Calculated properties

Ti₂PbC (101̄0) in P6₃/mmc, outermost layer Pb (out of Ti₂Pb), subsurface 2 Ti (out of Ti₂Pb) and 2 C by r2SCAN -> tensile surface stress averaged over directions 2.7 N/m
Mg (0001) on SrSn₂As₂ (0001) by r2SCAN+rVV10 -> work of separation 0.538 J/m², shortest distance across 2.95 Å, contact potential 0.0929 eV
Sr3Ga2P4 in C2/c, at 600 K by r2SCAN -> lattice thermal conductivity 1.2 W/(m K), isotopically pure lattice thermal conductivity 1.2 W/(m K), lattice thermal conductivity in 100 nm grains 0.96 W/(m K), lattice thermal diffusivity 0.73 mm²/s, isochoric heat capacity 1.63 MJ/(m³ K), heat capacity weighted anharmonic linewidth percent of frequency 3.9
Ta3Ti3WIr5 in Cmm2, at 5 GPa by HSE06 -> volume 15.1 Å³/atom
Ba4CaMo3O12 in Immm by r2SCAN+U -> electron density of states mass 1.4 m_e, effective density of conduction states at 300 K 4.3e+19 per cm³, distance to the next conduction band of its spin 0.13 eV, hole mass 3.9 m_e, hole density of states mass 4.7 m_e, effective density of valence states at 300 K 2.5e+20 per cm³
ScTiAg4 in P4/mmm by r2SCAN + SOC -> orbital moments (spins along a, Ti) -0.008 μB
La₂Pd₃Au in Fmmm by r2SCAN -> interband ε2 (0.5 eV) 30, interband ε2 (0.75 eV) 30, interband ε2 (1 eV) 24, interband ε2 (1.25 eV) 16, interband ε2 (1.5 eV) 13, interband ε2 (2 eV) 15
CaRu₂AsP in I4mm by r2SCAN -> bulk modulus 104 GPa
CsLiTl₂Br₈ in R32 by r2SCAN+rVV10 -> electron mass (in the ab plane) 0.51 m_e, electron mass (along c) 1.0 m_e
α-quartz silica in P3₂21, C_O–P_Si pair by HSE06 -> binding energy (positive if they attract) (C_O(-1) + P_Si(+1) → C_O–P_Si(0)) 2.49 eV
SrAg₂Zn₂ in I4/mmm by sX-LDA -> computed band gap 0.00 eV
Co₃Ir in Imm2 by HSE06 -> computed band gap 0.00 eV
Ba2TiS4 in Pnma, at 300 K by r2SCAN+rVV10 -> frequency below which heat is carried in 100 nm grains (50%) 44 cm-1, frequency below which heat is carried in 100 nm grains (90%) 190 cm-1
Ag₂Au₉Zn in P4/mmm by r2SCAN -> mean Bader basin volume (Ag) 15.2 Å³, mean Bader basin volume (Au) 18.2 Å³, mean Bader basin volume (Zn) 11.5 Å³
ScCo4Ge6 in I-42m by r2SCAN -> field gradient Vzz (Sc) 4.46 ×10²¹ V/m², field gradient's asymmetry (Sc) 0.00, quadrupole coupling size (Sc) 23.8 MHz, highest NQR line (Sc) 5.09 MHz, field gradient Vzz (Co) -3.24 ×10²¹ V/m², field gradient's asymmetry (Co) 0.04
Ti₃Cr₂Ga₆ in Pmmn by r2SCAN -> formation energy -0.36 eV/atom